Calculated properties

Ba3ZnInGe2 (C2/c) by r²SCAN -> cell volume V (Z = 4) 923.0 Å³
HoCuAl (P-62m, hexagonal) by r²SCAN -> conventional cell volume (9 atoms) 167.2 Å³
PdCrSe3 (P21/m) by r2SCAN+rVV10 -> volume of the conventional unit cell 788.8 Å³, number of atoms in the cell 40
MgZn3O4 (Pc, monoclinic) by rigid-ion Morse (force field) -> cell volume V (16 atoms) 187.8 Å³
Lu2Zn6Th2O6S7 (P3m1, trigonal) by r²SCAN -> unit cell volume (Z = 1) 409.4 Å³, volume per atom 17.80 Å³
In2CO (I-42d, tetragonal) by r²SCAN -> volume of the unit cell 262.2 Å³, number of formula units Z 4
In6P5As (Pmm2) by PET-OMAD-S (machine-learned potential) -> unit cell volume (Z = 1) 310.3 Å³
Hf2Ti7 (Amm2, orthorhombic) by LDA -> conventional cell volume (Z = 2) 305.7 Å³, volume per atom 16.98 Å³